Ca3Mn3(AsO4)4 (space group No. 14)
functional: r2SCAN+U
nearest-neighbour As–O distance: 1.66 Å
nearest-neighbour Mn–O distance: 2.06 Å
nearest-neighbour Ca–O distance: 2.28 Å

Ti2Ta5Nb (space group No. 139), v_Ta[0] defect (next to 8 Ta), 32-atom supercell
functional: r2SCAN-L
near-Fermi-level density of states (DOS, window half-width ≈ 0.4 eV): 1.433 states/eV per atom

BaAu2P4 (space group Fddd), electrons
functional: r2SCAN + SOC
remark: The undoped crystal's own electrons and holes change the coefficient by 10 μV/K or more up to 10¹⁹ per cm³ at 600 K and up to 10²⁰ at 900 K, and the second set's often at heavier doping and lower temperature too. Those values, of which some even have their sign reversed, hang on the gap, and on giving electrons and holes the same relaxation time. r2SCAN usually makes a gap too narrow. HSE06 gives these bands a gap of 0.74 eV
thermoelectric power (TEP) at 600 K with doping of 1e+18 per cubic centimetre: -50 μV K⁻¹
thermoelectric power (TEP) at 600 K with doping of 1e+19 per cubic centimetre: -425 μV K⁻¹
thermoelectric power (TEP) at 600 K with doping of 1e+20 per cubic centimetre: -258 μV K⁻¹
thermoelectric power (TEP) at 600 K with doping of 1e+21 per cubic centimetre: -98 μV K⁻¹

La6AgAu3 (space group No. 11)
functional: r2SCAN
lanthanum 5d density of states at the Fermi energy per eV per lanthanum atom: 0.96
lanthanum 4f density of states at the Fermi energy per eV per lanthanum atom: 0.12
silver 4d density of states at the Fermi energy per eV per silver atom: 0.057
gold 5d density of states at the Fermi energy per eV per gold atom: 0.065